Compound	Space group	Theory	Result
CaH4P2O8	P-1	r2SCAN meta-GGA	conventional cell volume (30 atoms) 325.2 Å³
AgFeSnSe4	Imma	PET-OMat-S (machine-learned potential)	volume of the conventional unit cell (28 atoms) 644.1 Å³; volume per atom 23.00 Å³
Ni	-	DFT (PBEsol)	volume of the unit cell 41.46 Å³; number of atoms in the cell 4
Na2TlTiCl6	P1	r2SCAN+U+rVV10	cell volume V (10 atoms) 258.9 Å³